RbSr2RuO5 (space group Immm), Mössbauer hyperfine parameters of 99Ru | r2SCAN | Ru isomer shift relative to Ru metal 0.00 mm/s | Ru Mössbauer quadrupole coupling constant e²qQ 0.74 mm/s | ruthenium electric field gradient (Vzz) 9.59 ×10²¹ V/m² | ηQ(Ru) 0.30
BaSrRu2Ge2 (space group P4mm), Mössbauer hyperfine parameters of 99Ru | r2SCAN | Ru isomer shift relative to Ru metal -0.47 mm/s | Ru Mössbauer quadrupole coupling constant e²qQ 0.56 mm/s | ruthenium electric field gradient (Vzz) 7.26 ×10²¹ V/m² | ηQ(Ru) 0.05
Mn2RuPt9 (space group P4/mmm), Mössbauer hyperfine parameters of 99Ru | r2SCAN | Ru isomer shift relative to Ru metal -0.43 mm/s | Ru Mössbauer quadrupole coupling constant e²qQ 0.12 mm/s | ruthenium electric field gradient (Vzz) 1.61 ×10²¹ V/m² | ηQ(Ru) 0.00
La4Ru (space group I41/amd), 99Ru Mössbauer spectrum | r2SCAN | Ru isomer shift relative to Ru metal 0.22 mm/s | Ru Mössbauer quadrupole coupling constant e²qQ -1.65 mm/s | ruthenium electric field gradient (Vzz) -21.3 ×10²¹ V/m² | ηQ(Ru) 0.00
Hf2RuSi2 (space group Immm), Mössbauer hyperfine parameters of 99Ru | r2SCAN | Ru isomer shift relative to Ru metal -0.19 mm/s | Ru Mössbauer quadrupole coupling constant e²qQ 0.25 mm/s | ruthenium electric field gradient (Vzz) 3.18 ×10²¹ V/m² | ηQ(Ru) 0.58